{"formula": "SnAg₂Te₃", "sg": "Imm2", "xc": "r2SCAN+rVV10", "electric field gradient Vzz at Ag [×10²¹ V/m²]": 2.82, "quadrupole asymmetry parameter for silver": 0.38, "electric field gradient Vzz at Sn [×10²¹ V/m²]": -10.2, "quadrupole asymmetry parameter for tin": 0.59}
{"formula": "PtEuSb", "sg": "Pnma", "xc": "r²SCAN", "elastic stiffness constant C44 [GPa]": 52.8, "elastic stiffness constant C55 [GPa]": 47.4, "elastic stiffness constant C66 [GPa]": 38.2}
{"formula": "Fm-3m LaH2(111) on Pm-3m ZrRh3(111), fit 4", "xc": "r2SCAN+rVV10", "work of separation W_sep [J/m2]": 2.69, "shortest film–substrate distance [Å]": 1.70, "interfacial contact potential [eV]": -2.08}
{"formula": "CoPSe", "sg": "P213", "xc": "HSEsol+SOC", "softest optical mode frequency at q = 0 (negative if unstable) [cm-1]": 171.6}
{"formula": "MgSb₄Te₇", "sg": "P3̄m1", "xc": "HSE06+SOC", "thermopower S (undoped, a direction, 300 K) [μV/K]": -55, "thermopower S (undoped, a direction, 600 K) [μV/K]": -73, "thermopower S (undoped, a direction, 900 K) [μV/K]": -57}
{"formula": "CoIn2O4", "sg": "Fd-3m", "xc": "r2SCAN+U", "remark": "without LO-TO splitting", "top zone-centre optical mode [cm-1]": 598}
{"formula": "C₁₂H₁₅ClFN", "sg": "P2₁", "xc": "r2SCAN+rVV10", "energy spacing of the two uppermost valence bands [eV]": 0.11}
{"formula": "Ca3AlO", "sg": "Pm-3m", "xc": "r²SCAN", "electric field gradient Vzz at Ca [×10²¹ V/m²]": -3.14, "quadrupole asymmetry parameter for calcium": 0.00, "Ca quadrupolar coupling constant CQ (absolute value) [MHz]": 3.10, "highest nuclear quadrupole resonance frequency of calcium [MHz]": 0.664, "electric field gradient Vzz at Al [×10²¹ V/m²]": 0.00, "electric field gradient Vzz at O [×10²¹ V/m²]": 0.00}